Calculated properties

AgPtAs (F-43m) was studied in DFT-PBEsol, where its lowest ω_opt(Γ) (< 0 if imaginary) equals 130.6 cm-1.
KPuCl5 (C2/c) was studied in r2SCAN+rVV10, where its volume equals 29.8 Å3/atom.
K₆CuSi₂O₈ (P1̄, no. 2) was studied in DFT-r2SCAN (remark: without LO-TO splitting), where its highest Γ-point phonon frequency equals 942 cm-1.
Within r2SCAN with HSE06's shift, amorphous Y91Al9 oxide (remark: a learned potential made the glass) is found to have a calculated E_Tauc of 5.200 eV and a refractive index n at λ = 633 nm of 1.961.
Cu₂BeSiTe₄ (I4̄, no. 82) was studied in DFT-HSE06, where its calculated min. direct gap equals 1.69 eV.
stannite Cu₂ZnGeS₄ (I4̄2m, no. 121) was studied in r2SCAN + SOC (remark: The undoped crystal's own electrons and holes change the coefficient by 10 μV/K or more up to 10¹⁹ per cm³ at 900 K, and the second set's often at heavier doping and lower temperature too. Those values hang on the gap, and on giving electrons and holes the same relaxation time. r2SCAN usually makes a gap too narrow. HSE06 gives these bands a gap of 1.64 eV), where its thermoelectric power of the undoped crystal at 600 K equals -386 μV K⁻¹ and its thermoelectric power of the undoped crystal at 900 K equals -244 μV K⁻¹.
A (001)-oriented surface of NiV₄S₈ (C2/m, no. 12) (terminated by S over S and 2 V) was studied in DFT-r2SCAN, where its work function φ equals 5.98 eV.
Within DFT-r2SCAN, Hf₄C₃ (R3̄m, no. 166) is found to have an electronic DOS in a window of about ±0.2 eV centered on the Fermi energy of 0.378 states/eV per atom.
Zr₃PdPt₂ZnGa₂ (Amm2, no. 38) was studied in DFT-r2SCAN, where its imaginary part of the interband dielectric function at 0.5 eV equals 21, its imaginary part of the interband dielectric function at 0.75 eV equals 25, its imaginary part of the interband dielectric function at 1 eV equals 26, its imaginary part of the interband dielectric function at 1.25 eV equals 23, its imaginary part of the interband dielectric function at 1.5 eV equals 23 and its imaginary part of the interband dielectric function at 2 eV equals 29.
NaPb₂GaI₆ (R3, no. 146) was studied in r2SCAN+rVV10, where its mean atoms-in-molecules (AIM) charge on Na equals 0.86 e, its mean atoms-in-molecules (AIM) charge on Pb equals 1.03 e, its mean atoms-in-molecules (AIM) charge on Ga equals 0.57 e and its mean atoms-in-molecules (AIM) charge on I equals -0.58 e.
Within PBEsol+DMFT, FeCo₂Ni (I4̄m2, no. 119) is found to have a maximum PM-phase persistent d-shell moment of 1.947 μB and a max. instantaneous d moment of 2.436 μB.
Within vdW-DF-cx, CS₁₄ (R3̄m, no. 166) (at a pressure of 4.5 GPa) is found to have a lowest ω_opt(Γ) (< 0 if imaginary) of 45.99 cm-1.